Crystal; Symmetry; Theory; Result
K15N16O16ClF32; Cm; r2SCANh; unit cell volume (Z = 2) 2557 Å³
Zr2WCo3AlGe2; Pm; PET-OMat-S (machine-learned potential); "conventional cell volume (9 atoms) 134.3 Å³; volume per atom 14.92 Å³"
β-gallium(III) nitride; -; WC; "cell volume (8 atoms) 91.37 Å³; volume per atom 11.42 Å³"
Nb4PdPt3Ge4; Pm; r²SCAN; cell volume V (Z = 1) 191.8 Å³